With AMSET without the carriers' screening of phonons (r2SCAN's bands fitted to HSE06's, with spin-orbit coupling), we obtain for Cu₃TaTe₂Se₂ [F4̄3m] (temperature: 900, bands: hse06, carriers: electrons, doping: 19) a μe (AMSET, 900 K) of 9 cm² V⁻¹ s⁻¹, an AMSET electron mobility along the second-best axis at 900 K of 9 cm² V⁻¹ s⁻¹, a Fröhlich scattering fraction for electrons in the impurity-free crystal at 900 K of 77 %, an inverse electron lifetime due to polar phonons in the impurity-free crystal at 900 K of 44.1 per ps, an AMSET-calculated mobility at 900 K for an electron concentration of 10¹⁹ cm⁻³ of 5 cm² V⁻¹ s⁻¹ and an n-type electrical conductivity from AMSET at a carrier density of 10¹⁹ cm⁻³ and T = 900 K of 7 S/cm.